Zn7Mo6O24 in P-1, No. 2 by r2SCAN+U → energy above hull 65 meV/atom, density 4.61 g/cm³
Ge3N4 in P31c, No. 159, N_Ge center, Wyckoff 6c, x = 0.08, y = 0.51, z = 0 by r2SCAN with HSE06 band edges (remark: further charges may be stable) → zero phonon line (hole capture at charge -1) 2.47 eV, relaxation energy (hole capture at charge -1) 0.88 eV, mean phonon energy (hole capture at charge -1) 47 meV, classical barrier to nonradiative capture (hole capture at charge -1) 0.72 eV, emission peak if radiative (hole capture at charge -1) 1.59 eV, emission width at 300 K (hole capture at charge -1) 0.56 eV